hybrid DFT (HSE06) gives Al2Cu2SeS3 (space group No. 5) a magnetic moment of 0.00 μB/formula unit. DFT (r2SCAN) gives SrNa2P4O12 (space group No. 125) a magnetic moment of 0.00 μB/formula unit. vdW-DF-C09 predicts that FeMnV2 (space group No. 123) has a magnetic moment of 0.50 μB/formula unit. DFT (r2SCAN) predicts that SrMgZnN2 (space group P3m1) has a magnetic moment of 0.00 μB/formula unit. DFT (r2SCAN) predicts that Cu3BiO6 (space group No. 65) has a magnetic moment of 4.0 μB/formula unit. DFT (r2SCAN) gives Ga2Ge2Se (space group No. 141) a magnetic moment of 0.00 μB/formula unit. DFT (r2SCAN) predicts that NiPtFe (space group No. 156) (remark: another spin order may be lower) has a magnetic moment of 4.07 μB/formula unit. DFT (r2SCAN) gives jeppeite (potassium hexatitanate) a magnetic moment of 0.00 μB/formula unit.